We ran HSE06 + spin-orbit coupling on electron transport in K₂SrCdSb₂ (space group Pmc2₁, #26) and found that its Seebeck coefficient at 900 K (doping 1e+18 per cm³) is -386 μV/K, its Seebeck coefficient at 900 K (doping 1e+19 per cm³) is -224 μV/K and its Seebeck coefficient at 900 K (doping 1e+20 per cm³) is -105 μV/K.
We ran r2SCAN + spin-orbit coupling on holes in ZnTaO3F (space group P-1) and found that its Seebeck coefficient at 900 K (doping 1e+18 per cm³) is 834 μV/K, its Seebeck coefficient at 900 K (doping 1e+19 per cm³) is 636 μV/K, its Seebeck coefficient at 900 K (doping 1e+20 per cm³) is 438 μV/K and its Seebeck coefficient at 900 K (doping 1e+21 per cm³) is 243 μV/K.